Task: estimate the DFT-PBEsol result for AuPd2In (P-3m1) (lattice parameters set to AuAg2In values).
Answer: C13 63.03 GPa, C33 140.4 GPa, C44 23.31 GPa, directionally averaged bare plasma frequency 5.588 eV, unscreened plasma energy in the basal plane 5.787 eV and unscreened plasma frequency along c 5.169 eV

Task: estimate the DFT-PBEsol result for SrAlGeH (P3m1).
Answer: C13 23.36 GPa, C33 60.50 GPa, C44 43.26 GPa, νH 0.184, isotropic aggregate VP 5.113 km s⁻¹ and transverse acoustic velocity vT in polycrystalline form 3.183 km s⁻¹

Task: estimate the DFT-r2SCAN result for TaWN (P3m1).
Answer: C13 302.2 GPa, C33 405.0 GPa, C44 74.55 GPa, directionally averaged bare plasma frequency 7.202 eV, unscreened plasma energy in the basal plane 6.802 eV and unscreened plasma frequency along c 7.942 eV

Task: estimate the DFT-PBEsol result for WMoCSi (P3m1).
Answer: C13 196.2 GPa, C33 566.2 GPa, C44 224.5 GPa, directionally averaged bare plasma frequency 3.985 eV, unscreened plasma energy in the basal plane 3.541 eV and unscreened plasma frequency along c 4.749 eV

Q: What does DFT-PBEsol give for Ga2InN3 (P3m1)?
A: The C13 is 88.98 GPa, the C33 is 346.2 GPa, the C44 is 65.76 GPa, the νH is 0.293, the empirically estimated Vickers hardness is 11.95 GPa and the isotropic aggregate VP is 6.468 km s⁻¹.

Q: What does DFT-PBEsol give for rhombohedral aluminum carbide?
A: The C13 is 54.48 GPa, the C33 is 371.2 GPa, the C44 is 105.3 GPa, the νH is 0.220, the isotropic aggregate VP is 10.34 km s⁻¹ and the transverse acoustic velocity vT in polycrystalline form is 6.198 km s⁻¹.